Computed values

We ran PET-OMat-S (machine-learned potential) on PtNi5 (space group Pmmm, orthorhombic) and found that its unit-cell volume (Z = 1) is 70.21 Å³. When AsB3O6 (space group C2, monoclinic) is calculated with SevenNet-l3i5 (machine-learned potential), the cell volume V is 226.8 Å³, the number of formula units Z is 2 and the volume per atom is 11.34 Å³. We ran PBEsol on Y6Pb3GeSi4 (space group P1, triclinic) and found that its unit cell volume is 322.8 Å³ and its number of formula units Z is 1. We ran r2SCAN+D3(BJ) on B8N5P3 (space group P3m1, trigonal) and found that its unit-cell volume (Z = 1) is 165.7 Å³ and its volume per atom is 10.36 Å³. We ran r2SCAN+D3(BJ) on Ir3Zn (space group I4/mmm, tetragonal) and found that its conventional cell volume is 110.5 Å³ and its number of formula units Z is 2. We ran EAM (force field) on Zr2Al (space group I4/mcm) (remark: doubtful: it relaxed to a cell whose proportions differ from the given one's by over 8%) and found that its unit cell volume is 256.3 Å³, its number of atoms in the cell is 12 and its volume per atom is 21.36 Å³. We ran r²SCAN on WRu8Pt (space group Amm2, orthorhombic) and found that its cell volume (Z = 2) is 277.2 Å³. When Ti4GaN2S (space group P-6m2) is calculated with AM05, the unit cell volume (8 atoms) is 97.81 Å³. We ran EAM (force field) on ordered Zr0.5Ti0.5Cu (space group P4mm, tetragonal) and found that its volume of the conventional unit cell is 184.1 Å³, its number of atoms in the cell is 12 and its volume per atom is 15.34 Å³. When GaNbMoO7 (space group P-3, trigonal) is calculated with r2SCAN+rVV10, the unit cell volume (20 atoms) is 251.0 Å³. We ran r²SCAN on Li3La (space group P4/mmm, tetragonal) (remark: doubtful) and found that its cell volume (4 atoms) is 110.7 Å³. We ran r²SCAN on Rb2Co2NiS4 (space group Fmmm) and found that its volume of the conventional unit cell (Z = 4) is 800.2 Å³. When LiF (space group Fm-3m, cubic) is calculated with PBE+SOC, the unit cell volume is 68.52 Å³, the number of atoms in the cell is 8 and the volume per atom is 8.565 Å³. When ordered Ga0.8Al0.2As0.8Sb0.2 (space group Imm2, orthorhombic) is calculated with PBEsol, the cell volume V is 487.7 Å³ and the number of atoms in the cell is 20. When YPb2BiO6 (space group C2/m) is calculated with r²SCAN, the unit cell volume is 303.8 Å³, the number of atoms in the cell is 20 and the volume per atom is 15.19 Å³. When Sn4Si3C (space group P3m1, trigonal) is calculated with PBEsol, the cell volume (8 atoms) is 192.6 Å³ and the volume per atom is 24.08 Å³. When Pd (space group Fm-3m, cubic) is calculated with LAK, the cell volume V is 65.26 Å³ and the number of atoms in the cell is 4. When VP4O12 (space group C2/c) is calculated with r2SCAN+U, the unit-cell volume is 838.4 Å³, the number of atoms in the cell is 68 and the volume per atom is 12.33 Å³. When GeGa2O4 (space group Ama2, orthorhombic) is calculated with r2SCAN+rVV10, the conventional cell volume is 402.1 Å³ and the number of formula units Z is 4. We ran PET-OMAD-S (machine-learned potential) on C15 Mg2La and found that its unit-cell volume is 655.5 Å³ and its number of formula units Z is 8. When Ho2Fe3Sb4 (space group I4/mmm, tetragonal) is calculated with PBE, the cell volume V (Z = 4) is 755.6 Å³. We ran r²SCAN on Ra3CaSn2O6 (space group P-3m1, trigonal) and found that its cell volume V (Z = 1) is 242.0 Å³. We ran r²SCAN on LiFeCl4 (space group Cmmm, orthorhombic) (remark: doubtful: it relaxed to a cell whose proportions differ from the given one's by over 8%) and found that its unit cell volume is 255.2 Å³ and its number of atoms in the cell is 12. We ran PBEsol on cubic CaZrO3 (space group Pm-3m) and found that its volume of the conventional unit cell is 68.82 Å³, its number of formula units Z is 1 and its volume per atom is 13.76 Å³. When BaCuZnAs2 (space group I-4m2, tetragonal) is calculated with rSCAN, the unit cell volume is 218.4 Å³, the number of formula units Z is 2 and the volume per atom is 21.84 Å³. When Li3DyPd8Sn4 (space group Pm-3m) is calculated with r²SCAN, the conventional cell volume (Z = 1) is 265.8 Å³. We ran MACE-MPA-0 (machine-learned potential) on Pb4SSeTe2 (space group R3m, rhombohedral) and found that its unit cell volume (hexagonal axes) is 826.1 Å³ and its number of formula units Z is 3. We ran AM05 on Ta3Ru2Al (space group P4/mmm) and found that its unit cell volume is 95.75 Å³ and its number of atoms in the cell is 6. When iridarsenite (IrAs2) (space group P21/c) is calculated with BEEF-vdW, the unit cell volume is 219.7 Å³, the number of atoms in the cell is 12 and the volume per atom is 18.31 Å³. We ran MACE-MPA-0 (machine-learned potential) on NiAs-type ScTe and found that its volume of the unit cell is 102.4 Å³ and its number of atoms in the cell is 4. When Cd2MnSbO6 (space group C2/m, monoclinic) is calculated with r2SCAN+U, the volume of the conventional unit cell is 234.4 Å³, the number of formula units Z is 2 and the volume per atom is 11.72 Å³. We ran r²SCAN on CuFeF6 (space group P21/c) and found that its unit cell volume (16 atoms) is 197.6 Å³ and its volume per atom is 12.35 Å³.